CrRh2 (space group P63/mmc)
functional: SevenNet-l3i5 (machine-learned potential)
cell volume per atom: 13.5 Å3/atom